Computed values

compound & space group & functional & result \\
\hline
Zr4Fe2Pt2Sb3As & C2 & DFT (r2SCAN) & volume of the unit cell 472.4 Å³; number of atoms in the cell 24; volume per atom 19.68 Å³ \\
orthorhombic SrCaCo$_{2}$O$_{5}$ (strontium calcium cobalt oxide) & #47 & MACE-MPA-0 (machine-learned potential) & volume of the unit cell 112.6 Å³; number of atoms in the cell 9 \\
rhombohedral Zr$_{3}$V$_{3}$N$_{4}$ (zirconium vanadium nitride) & #155 & DFT-PBEsol & volume of the unit cell (hexagonal axes, Z = 3) 352.4 Å³ \\
orthorhombic Nb$_{3}$Co$_{4}$Ge$_{4}$ (niobium cobalt germanide) & #71 & DFT-PBEsol & volume of the unit cell (Z = 2) 299.9 Å³ \\
Ir2PtNi & Pmmm & DFT-PBEsol & volume of the unit cell (Z = 1) 53.95 Å³ \\
Ti4CoAlN2 & P-6m2 & DFT (r2SCAN) & volume of the unit cell (8 atoms) 98.51 Å³ \\
orthorhombic TlAuHfSe$_{3}$ (thallium gold hafnium selenide) & #63 & DFT (r2SCAN) & volume of the unit cell 627.1 Å³; number of formula units Z 4 \\
monoclinic K$_{2}$Hf$_{3}$Se$_{6}$ (potassium hafnium selenide) & #12 & DFT-PBE & volume of the unit cell (22 atoms) 603.0 Å³; volume per atom 27.41 Å³ \\
cubic intermetallic MgZrIrCo & #216 & HSE12 & volume of the unit cell 244.6 Å³; number of atoms in the cell 16 \\
cubic C2 F12 Si5 & #215 & rev-vdW-DF2 & volume of the unit cell 595.5 Å³; number of atoms in the cell 38; volume per atom 15.67 Å³ \\
rhombohedral Cs2 F24 K6 Rb6 Si4 Te3 & #166 & DFT (r2SCAN) & volume of the unit cell (hexagonal axes, Z = 3) 3116 Å³; volume per atom 23.08 Å³ \\
cubic LaRhB (lanthanum rhodium boride) & #198 & DFT (r2SCAN) & volume of the unit cell (Z = 4) 214.0 Å³; volume per atom 17.83 Å³ \\
monoclinic Al1 Ga2 In1 N1 P3 & #8 & DFT (r2SCAN) & volume of the unit cell 301.2 Å³; number of atoms in the cell 16 \\
trigonal Lu$_{2}$C (lutetium carbide) & #164 & DFT (r2SCAN) & volume of the unit cell (3 atoms) 62.78 Å³ \\
trigonal Pt$_{2}$Ag$_{3}$F (platinum silver fluoride) & #164 & DFT (r2SCAN) & volume of the unit cell 90.12 Å³; number of atoms in the cell 6 \\
monoclinic As1 Ba2 I2 & #12 & r2SCAN+rVV10 & volume of the unit cell 850.2 Å³; number of formula units Z 4 \\
Tl2NiCrCl6 & P4/mmm & r2SCAN+U & volume of the unit cell 235.9 Å³; number of atoms in the cell 10; volume per atom 23.59 Å³ \\
triclinic Cl3 Ga1 S4 Se2 & #2 & r2SCAN+D4 & volume of the unit cell (20 atoms) 555.2 Å³ \\
tetragonal intermetallic RhCuAl$_{4}$ & #97 & PET-OMAD-S (machine-learned potential) & volume of the unit cell 178.2 Å³; number of formula units Z 2 \\
trigonal ordered InP$_{0.5}$As$_{0.5}$ & #156 & SevenNet-l3i5 (machine-learned potential) & volume of the unit cell 112.2 Å³; number of atoms in the cell 4 \\
rhombohedral Gd2 O2 Se2 V1 & #166 & DFT (r2SCAN) & volume of the unit cell (hexagonal axes) 384.1 Å³; number of formula units Z 3; volume per atom 18.29 Å³ \\
orthorhombic KLiCoH$_{5}$ (potassium lithium cobalt hydride) & #38 & DFT (r2SCAN) & volume of the unit cell (16 atoms) 174.1 Å³; volume per atom 10.88 Å³ \\
scheelite-type YVO$_{4}$ & #88 & DFT (r2SCAN) & volume of the unit cell (24 atoms) 283.8 Å³ \\
4H-SrMnO$_{3}$ & - & r2SCAN+U+rVV10 & volume of the unit cell 230.6 Å³; number of atoms in the cell 20 \\